DFT results

When C14 ScMn₂ (No. 194) (r²SCAN-relaxed geometry) is calculated with RPA, the cohesive energy is 3.05 eV per atom.